Simulation summary

Calculations on triclinic Li11ScZr4Nb4Te8O48 in P1 with r²SCANh yield a cell volume V (76 atoms) of 854.2 Å³.
Calculations on Ag4SrAs2 in R-3m with AM05 yield a cell volume V (hexagonal axes) of 424.2 Å³ and a number of atoms in the cell of 21.
With DFT-r2SCAN, we obtain for HT-TiPtGe in Pnma a cell volume V of 187.1 Å³ and a number of formula units Z of 4.
Calculations on rhombohedral NaNbO3 (sodium metaniobate) in R-3c with DFT-PBE yield a cell volume V (hexagonal axes) of 365.1 Å³ and a number of atoms in the cell of 30.
With DFT-r2SCAN, we obtain for RbCoIrS3 in P21/m a cell volume V (12 atoms) of 256.1 Å³.
With r²SCAN+rVV10, we obtain for CaCu5As3 in Cmcm a cell volume V (36 atoms) of 572.4 Å³.
Calculations on rhombohedral NaIO3 (sodium iodate) in R3c with DFT-PBEsol yield a cell volume V (hexagonal axes, Z = 6) of 458.6 Å³ and a volume per atom of 15.29 Å³.
With LAK, we obtain for CaLi2 in I4/mmm a cell volume V (6 atoms) of 172.1 Å³.
Calculations on hexagonal CoPd5 in P-62m with DFT (LDA) yield a cell volume V of 82.16 Å³ and a number of formula units Z of 1.
Calculations on monoclinic Sr5PbNb36O96 in Pm with DFT-r2SCAN yield a cell volume V (Z = 1) of 1804 Å³.
With r²SCAN+D4, we obtain for tetrahedrite Cu12Sb4S13 a cell volume V (58 atoms) of 1076 Å³ and a volume per atom of 18.56 Å³.
With DFT-HSE06, we obtain for cubic Cu7Ag in Fm-3m a cell volume V (Z = 4) of 408.4 Å³.
Calculations on orthorhombic Y3NiAl2 in Pnma with DFT-r2SCAN yield a cell volume V of 569.8 Å³ and a number of atoms in the cell of 24.
With BEEF-vdW, we obtain for antifluorite diberyllium boride a cell volume V of 95.28 Å³ and a number of atoms in the cell of 12.
With DFT (LDA), we obtain for Ag in Fm-3m a cell volume V (4 atoms) of 65.18 Å³.
Calculations on rhombohedral Pb5SSe2Te2 in R3m with GFN1-xTB (tight binding) yield a cell volume V (hexagonal axes, 60 atoms) of 1623 Å³.
Calculations on monoclinic KZrSe2F in P21/m with DFT-r2SCAN yield a cell volume V (Z = 2) of 254.7 Å³ and a volume per atom of 25.47 Å³.
Calculations on MnMoS4Cl in P4/nmm with rVV10 yield a cell volume V of 349.5 Å³ and a number of formula units Z of 2.
Calculations on CoPd7 in Fm-3m with DFT-HSE06 yield a cell volume V of 472.8 Å³ and a number of formula units Z of 4.
With r²SCAN+U+rVV10, we obtain for monoclinic Cu2Ti5O12 in P21/c a cell volume V of 387.2 Å³ and a number of formula units Z of 2.
With MACE-MPA-0 (machine-learned potential), we obtain for orthorhombic Pb4Sn2Nb2O13 in Imm2 a cell volume V of 627.9 Å³, a number of atoms in the cell of 42 and a volume per atom of 14.95 Å³.
With PET-OMat-S (machine-learned potential), we obtain for Si3C in Imm2 a cell volume V (16 atoms) of 242.4 Å³.
With DFT-PBEsol, we obtain for Sc2NO in R-3m a cell volume V (hexagonal axes) of 131.9 Å³ and a number of atoms in the cell of 12.
With r²SCAN+rVV10, we obtain for monoclinic KNa2BiO4 in C2/m a cell volume V of 914.6 Å³, a number of formula units Z of 8 and a volume per atom of 14.29 Å³.
Calculations on monoclinic FePd4Co4 in C2/m with DFT-r2SCAN yield a cell volume V of 234.8 Å³ and a number of formula units Z of 2.
With r²SCAN+rVV10, we obtain for tetragonal LiBeP in P4/nmm a cell volume V of 77.88 Å³ and a number of formula units Z of 2.
Calculations on NaAuAl2Se4 in I-4 with PET-MAD-S 1.6 (machine-learned potential) yield a cell volume V (16 atoms) of 403.8 Å³ and a volume per atom of 25.24 Å³.
With MS2, we obtain for KB3O5 in P21/c a cell volume V of 1307 Å³ and a number of atoms in the cell of 108.
With r²SCAN+rVV10, we obtain for double perovskite strontium yttrium ruthenate a cell volume V (Z = 2) of 271.2 Å³.
With DFT-r2SCAN, we obtain for rhombohedral TlAsF6 (thallium(I) hexafluoroarsenate) in R-3 a cell volume V (hexagonal axes) of 363.8 Å³, a number of formula units Z of 3 and a volume per atom of 15.16 Å³.
With DFT-HSE06, we obtain for tetragonal MoIrCo3Ni3 in P-4m2 (remark: doubtful) a cell volume V of 99.50 Å³ and a number of formula units Z of 1.
With DFT-PBEsol, we obtain for Li8TiO6 in R-3 a cell volume V (hexagonal axes, Z = 3) of 368.7 Å³ and a volume per atom of 8.194 Å³.